[r2SCAN] tetragonal LaMnFeP2 [I-4m2]: cell volume = 174.5 Å³, number of atoms in the cell = 10
[r2SCAN] cubic lithium aluminum disulfide (LiAlS2) [F-43m]: volume of the conventional unit cell (Z = 16) = 1254 Å³
[r2SCAN+U+rVV10] V2OCl4 [P42/mmc]: volume of the unit cell (Z = 4) = 617.4 Å³, volume per atom = 22.05 Å³
[r2SCAN] trigonal Na6Sr18MgRu5O36 [P-3]: conventional cell volume = 926.6 Å³, number of atoms in the cell = 66
[r2SCAN] tetragonal RhNi2Zn3 [P4/mmm]: cell volume = 72.92 Å³, number of atoms in the cell = 6
[LDA] monoclinic MgZnO2 [Cm]: unit cell volume = 185.0 Å³, number of formula units Z = 4
[WC] orthorhombic K4ZnAs2 [C222_1]: unit cell volume = 915.4 Å³, number of formula units Z = 4
[MACE-MPA-0 (machine-learned potential)] tetragonal Hg4S3Se [P-4m2]: cell volume V = 224.7 Å³, number of formula units Z = 1
[r2SCAN] tetragonal Ca3Fe2Te2O12 [I4_1/acd]: cell volume V = 2011 Å³, number of atoms in the cell = 152
[r2SCAN+rVV10] monoclinic C6H2N3O7Tl [P2_1/c]: unit cell volume = 876.3 Å³, number of atoms in the cell = 76, volume per atom = 11.53 Å³
[r2SCAN] cubic aluminum fluoride (AlF3) [P2_13]: volume of the conventional unit cell (16 atoms) = 171.4 Å³, volume per atom = 10.71 Å³
[r2SCAN+rVV10] Pb3Sn [Pm-3m]: volume of the unit cell = 118.9 Å³, number of formula units Z = 1
[revTPSS] K2NiF4-type distrontium ruthenate: cell volume V (Z = 2) = 191.0 Å³
[PBEsol] monoclinic GaAlPAs [Cm]: unit cell volume = 516.0 Å³, number of atoms in the cell = 24
[HSE06] CdI2-type cobalt(II) bromide: unit cell volume = 85.62 Å³, number of atoms in the cell = 3
[PET-OMat-S (machine-learned potential)] ScInN2 [P-4m2]: unit cell volume = 61.51 Å³, number of atoms in the cell = 4
[HSE06+D3] monoclinic sodium antimonite (NaSbO2) [P2_1/m]: unit-cell volume (Z = 2) = 116.2 Å³
[PBEsol] trigonal MgCdHgSe3 [P3m1]: unit cell volume = 166.3 Å³, number of formula units Z = 1, volume per atom = 27.71 Å³
[LDA] tetragonal NaTlS [P4/nmm]: volume of the unit cell = 138.8 Å³, number of formula units Z = 2
[SevenNet-l3i5 (machine-learned potential)] rhombohedral NiFe [R-3m]: unit-cell volume (hexagonal axes, 6 atoms) = 67.54 Å³
[PBEsol] rhombohedral HfTi2B2C2 [R3m]: cell volume V (hexagonal axes, 21 atoms) = 207.9 Å³
[PET-OMAD-S (machine-learned potential)] monoclinic La2CuSi2 [C2/m]: conventional cell volume (Z = 4) = 432.9 Å³
[PBEsol] tetragonal Mn7Pd9 [I4/mmm]: unit cell volume (Z = 2) = 448.2 Å³
[LDA] tetragonal Au3Cu [I4/mmm]: unit cell volume = 123.0 Å³, number of atoms in the cell = 8
[WC] cubic gold (Au) [Fm-3m]: unit-cell volume = 68.58 Å³, number of atoms in the cell = 4, volume per atom = 17.15 Å³
[r2SCAN] Sr3Ga3TaSi2O14 [P321]: cell volume V (Z = 1) = 303.8 Å³
[r2SCAN] rhombohedral MnPt2B [R3m]: volume of the conventional unit cell (hexagonal axes) = 161.3 Å³, number of atoms in the cell = 12, volume per atom = 13.44 Å³
[HISS] cubic PtSn [P2_13]: volume of the conventional unit cell = 154.9 Å³, number of formula units Z = 4, volume per atom = 19.36 Å³
[r2SCAN+rVV10] K3Pd4Bi4 [Pm]: unit cell volume = 321.9 Å³, number of formula units Z = 1
[PET-OMat-S (machine-learned potential)] monoclinic MnNi5 [P2/m]: cell volume V = 66.63 Å³, number of atoms in the cell = 6
[LDA] cubic IrSn2 [Fm-3m]: unit-cell volume = 251.7 Å³, number of atoms in the cell = 12
[r2SCAN] tetragonal PtNi2CuGa4 [P4mm]: cell volume (8 atoms) = 104.0 Å³, volume per atom = 13.00 Å³